Simulation summary

Q: What does the study of adsorption in HSE06+D4 (starting from r²SCAN's structures) give for the (110) surface of TaNb (Pm-3m)?
A: The HSE06+D4 adsorption energy of hydrogen is -1.24 eV, the E_ads of CH3 (HSE06+D4) is -0.52 eV and the hydrogen adsorption energy minus CH3 adsorption energy from HSE06 with the D4 dispersion correction is -0.72 eV.

Q: What does the study of adsorption in HSE06+D4 (starting from r²SCAN's structures) give for the (121) surface of HfPt4 (I4/m)?
A: The HSE06+D4 adsorption energy of hydrogen is -0.79 eV, the HSE06+D4 adsorption energy of sulfur is -2.15 eV and the HSE06-D4 adsorption energy of H relative to that of S is 1.37 eV.